Calculated properties

We ran r²SCAN+rVV10 on YGaTe2 (R-3m) and found that its cell volume V (hexagonal axes) is 367.9 Å³ and its number of atoms in the cell is 12. We ran PBE+U on calcium indium chromium oxide (Ca3InCrO6) (R-3c) and found that its unit cell volume (hexagonal axes, 66 atoms) is 836.9 Å³. We ran DFT (LDA) on Ta3In intermetallic (P4/mmm) and found that its volume of the unit cell (4 atoms) is 71.72 Å³. We ran CHGNet 0.3.0 (machine-learned potential) on titanium selenide (Ti5Se4) (I4/m) and found that its unit-cell volume (18 atoms) is 331.5 Å³ and its volume per atom is 18.42 Å³. When ScNbNi4Al2 intermetallic (P-6m2) is calculated with DFT-r2SCAN, the cell volume is 111.1 Å³ and the number of formula units Z is 1. When USb (Fm-3m) is calculated with DFT (LDA), the unit-cell volume (8 atoms) is 220.5 Å³. When cadmium zinc selenide (CdZnSe2) (P-4m2) is calculated with DFT-PBEsol, the volume of the unit cell is 100.2 Å³ and the number of formula units Z is 1. We ran DFT (LDA) on TaO2 (Fmm2) and found that its volume of the unit cell (Z = 4) is 142.5 Å³ and its volume per atom is 11.87 Å³. We ran DFT (LDA) on Ni2CuSn intermetallic (I-4m2) and found that its unit cell volume (8 atoms) is 99.03 Å³. We ran DFT-PBE on lanthanum lutetium nickel boride (LaLuNi4B4) (C2) and found that its cell volume V is 251.4 Å³, its number of formula units Z is 2 and its volume per atom is 12.57 Å³. We ran SevenNet-l3i5+D3(BJ) (machine-learned potential) on TeSO4 (C2/c) and found that its cell volume V is 469.2 Å³ and its number of atoms in the cell is 24. We ran WC on YNbO4 (P2/c) and found that its volume of the unit cell (12 atoms) is 144.9 Å³ and its volume per atom is 12.08 Å³. We ran MACE-MPA-0 (machine-learned potential) on GaAlCo2Fe2Ti2 (P-4m2) and found that its volume of the unit cell is 98.48 Å³ and its number of formula units Z is 1. When Ag2CuAl intermetallic (P4mm) is calculated with DFT-PBEsol, the unit cell volume (4 atoms) is 59.26 Å³. When magnesium copper gallium selenide (Mg2CuGaSe4) (I-42m) is calculated with DFT-r2SCAN, the unit-cell volume is 384.2 Å³ and the number of formula units Z is 2. When MoMgTeO6 (P312) is calculated with mBEEF, the unit cell volume is 107.2 Å³, the number of formula units Z is 1 and the volume per atom is 11.91 Å³. We ran rigid-ion Morse (force field) on monoclinic ZrLi2O3 and found that its unit cell volume (Z = 4) is 242.3 Å³ and its volume per atom is 10.10 Å³. When manganese iron selenide (MnFeSe2) (Pccm) is calculated with r²SCAN+rVV10, the unit cell volume is 178.6 Å³ and the number of formula units Z is 2. We ran DFT-PBEsol on cerium cobalt oxide (CeCoO3) (R-3c) and found that its unit cell volume (hexagonal axes, Z = 6) is 318.9 Å³. We ran SCAN on K3TeF (Pm-3m) and found that its conventional cell volume is 143.1 Å³ and its number of formula units Z is 1. When Li2Mg2Cu intermetallic (R-3m) is calculated with DFT (LDA), the cell volume V (hexagonal axes, 15 atoms) is 242.1 Å³. We ran DFT-PBEsol on silver gallium aluminum selenide (AgGa4AlSe8) (P-42m) and found that its unit-cell volume (Z = 1) is 338.5 Å³. When ZrHf3Si4 (Pmm2) is calculated with DFT-PBE, the unit cell volume (8 atoms) is 143.1 Å³. When TlSO2F (P21/m) is calculated with DFT-PBEsol, the cell volume (10 atoms) is 186.6 Å³ and the volume per atom is 18.66 Å³. We ran MS-B86bl on strontium chromium antimonide (SrCr2Sb2) (P-3m1) and found that its cell volume V (Z = 1) is 142.2 Å³. We ran DFT-r2SCAN on Ta4CrC4 (I4/m) and found that its conventional cell volume is 209.2 Å³ and its number of atoms in the cell is 18. When Nb2V3Cr intermetallic (Cmmm) is calculated with DFT-r2SCAN, the cell volume V is 174.9 Å³ and the number of formula units Z is 2. We ran r²SCAN+rVV10 on Nb22S36F7 (Cm) and found that its unit-cell volume (Z = 2) is 2963 Å³. We ran r²SCAN+rVV10 on Ba4Ir intermetallic (I41/amd) and found that its conventional cell volume is 936.6 Å³, its number of atoms in the cell is 20 and its volume per atom is 46.83 Å³. When ruthenium rhenium oxide (Ru2Re3O12) (Cmm2) is calculated with DFT-r2SCAN, the volume of the conventional unit cell (34 atoms) is 368.6 Å³. When Sn3TeSe2 (P-3m1) is calculated with rev-vdW-DF2, the volume of the conventional unit cell (Z = 1) is 173.4 Å³. When Ca2TiNbO6 (P4/mmm) is calculated with DFT-PBEsol, the volume of the conventional unit cell (Z = 1) is 120.4 Å³ and the volume per atom is 12.04 Å³.